Calculated properties

Calculations on K2PdAs2 in Cmcm, no. 63 with HSE06 hybrid DFT yield a computed band gap of 1.53 eV. Calculations on TbCuW2O8 in P-1, no. 2 with HSE06 hybrid DFT (remark: 4f levels left out) yield a computed band gap of 2.76 eV. With r2SCAN meta-GGA, we obtain for La5RhIr2 in Cmcm, no. 63 a field gradient Vzz (Rh) of 0.81 ×10²¹ V/m². Calculations on FeSn3Te in Pm-3m, no. 221 with r2SCAN+rVV10 yield a shear modulus of 42.1 GPa, a Young's modulus of 107 GPa, a Poisson ratio of 0.27, a density of 7.38 g/cm³, a hydrostatic bulk modulus of 79.2 GPa and a universal anisotropy index of 0.03. With r2SCAN meta-GGA, we obtain for beta-NH4LiSO4 in Pna2_1, no. 33 an electron density of states mass of 0.60 m_e, an effective density of conduction states at 300 K of 1.2e+19 per cm³, a distance to the next conduction band of 1.40 eV, a hole mass of 13 m_e, a hole density of states mass of 10 m_e and an effective density of valence states at 300 K of 7.9e+20 per cm³. Calculations on Li2ZnI4 in Cmmm with HSE06+BSE yield a binding energy of the lowest direct exciton of 0.441 eV and a refractive index at 589 nm with excitons of 2.347. With r2SCAN+D4, we obtain for Cu2ZnSiS4 in Pc, no. 7 (ε_biax = +1.5% in the (001) plane, all other strains zero) an energy relative to the unstrained cell of 5.156 meV/atom and a mean in-plane stress, positive in tension of 3.009 GPa. With GGA-PBEsol, we obtain for Ba2Ti3TaAs4O2 in Cmmm, no. 65 a formation energy of -1.55 eV/atom. With HSE06 hybrid DFT, we obtain for I-42d CuGaSe2(101) on I-42d ZnSnP2(101), fit 2 (remark: this method missed its lab check) a valence offset (film less substrate) of -0.11 eV and a conduction offset (film less substrate) of -0.46 eV. Calculations on Mg9Ag11In4 in Cmmm with r2SCAN meta-GGA yield a mean Bader basin volume (Mg) of 6.6 Å³, a mean Bader basin volume (Ag) of 27.2 Å³ and a mean Bader basin volume (In) of 24.6 Å³. With GGA-PBEsol, we obtain for Co2AlGe2 in P-3m1 a lowest optical phonon at the zone centre (negative if imaginary) of 151.4 cm⁻¹. With HSE06 with spin–orbit coupling, we obtain for conduction electrons in Na3BiO4 in P2/c, no. 13 a Seebeck coefficient at 300 K (doping 1e+18 per cm³) of -383 μV/K, a Seebeck coefficient at 300 K (doping 1e+19 per cm³) of -195 μV/K and a Seebeck coefficient at 300 K (doping 1e+20 per cm³) of -61 μV/K.